{"formula": "LaAgMo2O8 (silver lanthanum molybdate)", "sg": "I-4, No. 82", "case": "pressure: 5 GPa", "xc": "HSE06", "calculated smallest direct gap [eV]": 3.799}